Computed values

When antisite Ti on the Cu sublattice (TiCu) in Cu2TiSe3 [C2/m, No. 12] (site 4i at 0.04 0 0.16) is calculated with r2SCAN with HSE06 band edges (remark: further charges may be stable), the unpaired electrons (charge +3) is 0.00, the unpaired electrons (charge +2) is 1, the unpaired electrons (charge +1) is 2 and the unpaired electrons (charge 0) is 3.

We ran optB86b-vdW on YAlSe3 [R3m, No. 160] and found that its formation energy is -1.3 eV per atom.

When Ba4Sr3Ca [C2/m] is calculated with r2SCAN, the volume is 60 Å³ per atom.

We ran r2SCAN+rVV10 on the Ge (100) (Fd-3m)/Sr3V2O8 (0001) (R-3m) interface and found that its work of separation is 0.61 J/m², its shortest distance across is 1.94 Å and its interface dipole is 3.06 eV.

When Ta2WCu [P4/mmm, No. 123] is calculated with HSE06, the calculated band gap is 0.0 eV.

We ran r2SCAN on Cu5Zn [P-62m, No. 189] and found that its calculated band gap is 0.0 eV.

When CoSc2Se4 [Fd-3m, No. 227] is calculated with r2SCAN+rVV10, the calculated band gap is 1.0 eV.

When SrTh2Se5 [P2_1/c, No. 14] is calculated with r2SCAN+rVV10, the nearest neighbours (Th–Se) is 2.84 Å and the nearest neighbours (Sr–Se) is 3.10 Å.

When CaGaIrO6 [P-31c, No. 163] is calculated with r2SCAN, the sizes of spin moments (with spin-orbit coupling, Ir) is 0.57 μB.

When Pb3Mn3(TeO6)(PO4)2 [P321, No. 150] is calculated with r2SCAN (remark: with a gain too small to trust), the twist of the spin spiral is 123 ° per nm, the period of the spin spiral is 29 Å and the angle from collinear of the spiral's nearest spins that turn is 60 °.

We ran PBEsol on Mn4N [Pm-3m] (remark: doubtful) and found that its lattice constant a is 3.689 Å, its density is 7.732 g/cm³, its mean distance to the nearest neighbour is 1.997 Å, its shortest distance from Mn to its first shell of neighbours is 1.845 Å and its longest distance from Mn to its first shell of neighbours is 2.609 Å. Experimentally, it has a = 3.86 Å (ε, face-centered cubic) and a density of 6.76 g/cm³ (X-ray).

When antisite Mg on the Ge sublattice (MgGe) in post-perovskite magnesium metagermanate [Cmcm, No. 63] is calculated with r2SCAN with HSE06 band edges (remark: further charges may be stable), the zero phonon line (electron capture at charge -1) is 2.89 eV, the relaxation energy (electron capture at charge -1) is 1.44 eV, the mean phonon energy (electron capture at charge -1) is 66 meV, the lower bound on the Huang Rhys factor (electron capture at charge -1) is 21.9, the classical barrier to nonradiative capture (electron capture at charge -1) is 0.36 eV and the emission peak if radiative (electron capture at charge -1) is 1.44 eV.

When Sc4Pd3Ag [P4/mmm, No. 123] is calculated with r2SCAN, the field gradient Vzz (Ag) is 1.95 ×10²¹ V/m² and the field gradient's asymmetry (Ag) is 0.00.

We ran HSE06 on Sn2Ge3Te5 [R3m] and found that its calculated least direct gap is 0.81 eV.

When strontium yttrium tantalate [I4/m, No. 87] is calculated with r2SCAN, the hole mass (in the ab plane) is 2.6 m_e and the hole mass (along c) is 7.4 m_e.

When a (100)-oriented YPd3Au4 surface [Immm, No. 71] (7.9 Å film) is calculated with PBEsol, the density of states within about 0.2 eV of the Fermi level is 0.375 states/eV per atom.

We ran r2SCAN+U on SrFe2(P2O7)2 [P-1, No. 2] and found that its electron density of states mass is 13 m_e, its effective density of conduction states at 300 K is 1.1e+21 per cm³, its distance to the next conduction band of its spin is 0.05 eV, its distance to the conduction bottom of the other spin is 0.15 eV, its hole mass is 6.6 m_e and its hole density of states mass is 5.4 m_e.

When Y2IrSn6 [Cmmm, No. 65] is calculated with r2SCAN, the wavelength (dip in reflectance) is 480 nm and the reflectance (dip in reflectance) is 48 %.

When Sc4MgIr5 [P4/mmm] is calculated with r2SCAN, the wavelength (dip in reflectance) is 410 nm and the reflectance (dip in reflectance) is 31 %.

When LiBaP [P6_3/mmc, No. 194] is calculated with r2SCAN and r2SCAN+rVV10, the static dielectric constant is 23.

When cubic perovskite BaNbO3 [Pm-3m, No. 221] is calculated with r2SCAN, the Poisson's ratio (Hill average) is 0.270, the longitudinal speed of sound in a polycrystal is 6.901 km/s, the transverse speed of sound in a polycrystal is 3.875 km/s and the elastic Debye temperature is 535.5 K.

We ran r2SCAN+rVV10 with HSE06 band edges on Sb2Se3 (100) (Pnma) covered by AlInN2 (100) (Pmc2_1) [wurtzite (11-20)] and found that its valence offset (film less substrate) is -0.98 eV and its conduction offset (film less substrate) is 0.19 eV.

When SrPb2SnO [P4/mmm] (on the lattice of Ba2SrSnO) is calculated with LDA, the lowest optical phonon at the zone centre (negative if imaginary) is -112.1 cm⁻¹.

When Sc2(CN2)3 [R-3c] is calculated with r2SCAN, the density is 2.35 g/cm³, the energy above competing phases is -67 meV/atom and the cohesive energy is 6.28 eV/atom.